Computed values

r²SCAN + spin-orbit coupling predicts that hole carriers in hexagonal MoTe2 (molybdenum ditelluride) (space group P-6m2) (remark: The undoped crystal's own electrons and holes change the coefficient by 10 μV/K or more up to 10¹⁹ per cm³ at 900 K, and the second set's often at heavier doping and lower temperature too. Those values hang on the gap, and on giving electrons and holes the same relaxation time. r2SCAN usually makes a gap too narrow. HSE06 gives these bands a gap of 1.17 eV) has a S (900 K, doping 1e+19 cm⁻³) of 500 μV K⁻¹, a S (900 K, doping 1e+20 cm⁻³) of 346 μV K⁻¹ and a S (900 K, doping 1e+21 cm⁻³) of 168 μV K⁻¹.
DFT (r2SCAN) predicts that VRhIrGa (space group I-4m2) has a 4s-projected electron count per Ga site in the occupied bands of 1.2, a centre of gravity of the occupied Ga 4s states with respect to the Fermi energy of -7.86 eV, a 4p-projected electron count per Ga site in the occupied bands of 2.4 and a centre of gravity of the occupied Ga 4p states with respect to the Fermi energy of -4.29 eV.
r²SCAN+U+rVV10 gives RbTl3Mn2Cl9 (space group P-3m1) an unsigned quadrupole coupling constant (QCC) of Mn of 10.5 MHz and a highest-frequency Mn NQR line of 3.15 MHz.
DFT (r2SCAN) gives the (10-14) rhombohedral DyKO2 surface (space group R-3m) a surface energy σ of 0.69 J/m2.
DFT (r2SCAN) gives tetragonal GaIn8La2 (space group P4/mmm) an unscreened Drude plasma energy of 4.84 eV, a minimum Drude plasma frequency over polarization directions of 4.59 eV, a lowest-energy plasmon of 11.71 eV, a LSPR quality factor −ε′/ε″ (λ = 633 nm) of 0.86, a total solar absorptance of an opaque surface of 26 % and a luminous transmittance of a 10 nm thick film of 22 %.
DFT (r2SCAN) gives Y2Sc3Ru2 (space group C2/m) a single-crystal elastic constant C46 of 3.5 GPa.
DFT (r2SCAN) gives tetragonal IrRh3La2Ge4 (space group P-4m2) a (ρλ)_max (worst transport axis) of 25.8 ×10⁻¹⁶ Ω m².
DFT (r2SCAN) gives Ta6PtIn (space group Pm-3) an average partial charge on tantalum by Bader partitioning of 0.47 e, an average partial charge on platinum by Bader partitioning of -2.10 e and an average partial charge on indium by Bader partitioning of -0.74 e.
DFT (r2SCAN) gives the (211) surface of K4TlAgS4 (space group I222) a surface energy σ of 0.30 J/m2.
DFT (r2SCAN) gives monoclinic AlGaZnAg3 (space group P21/m) an Im ε_inter at ħω = 3 eV of 9.1 and an Im ε_inter at ħω = 5 eV of 3.2.
DFT (r2SCAN) gives cubic Pt2B (space group Fm-3m) a Pt 5d partial density of states at the Fermi level per eV per Pt atom of 0.23 and a B 2p partial density of states at the Fermi level per eV per B atom of 0.13.
DFT (r2SCAN) predicts that orthorhombic ReP3 (space group Pnma) has a formation energy relative to the convex hull of 13 meV atom⁻¹, a cohesive energy of 4.84 eV atom⁻¹, a theoretical density of 7.47 g/cm³ and a spin-orbit-corrected formation energy per atom of -0.389 eV atom⁻¹. As measured, ReP3 (phase not stated) has a density of 7.3 g/cm³ (pycnometer).